* monoclinic zirconia [P2$_1$/c, No. 14], defect pair of La on the Zr site and C on the O site: HSE06 hybrid DFT binding energy (positive if they attract) (C_O(+1) + La_Zr(-1) → C_O–La_Zr(0)) 0.89 eV, binding energy (positive if they attract) (C_O(0) + La_Zr(-1) → C_O–La_Zr(-1)) 0.65 eV, binding energy (positive if they attract) (C_O(-2) + La_Zr(-1) → C_O–La_Zr(-3)) -0.81 eV
* zinc-blende cadmium telluride [F$\bar{4}$3m, No. 216], defect pair of a Te monovacancy and As on the Te site: HSE06 hybrid DFT (remark: the host may rearrange around As_Te–v_Te(-1)) binding energy (positive if they attract) (Fermi level at the conduction band's bottom) 0.19 eV
* β-gallium oxide, defect pair of Zn on the Ga site and Ge on the Ga site: HSE06 hybrid DFT binding energy (positive if they attract) (Ge_Ga(+1) + Zn_Ga(+1) → Ge_Ga–Zn_Ga(+2)) -0.14 eV, binding energy (positive if they attract) (Ge_Ga(+1) + Zn_Ga(0) → Ge_Ga–Zn_Ga(+1)) 0.24 eV, binding energy (positive if they attract) (Ge_Ga(+1) + Zn_Ga(-1) → Ge_Ga–Zn_Ga(0)) 0.51 eV
* cubic gallium arsenide, defect pair of O on the As site and N on the As site: r2SCAN meta-GGA binding energy (positive if they attract) (N_As(0) + O_As(+1) → N_As–O_As(+1)) 0.22 eV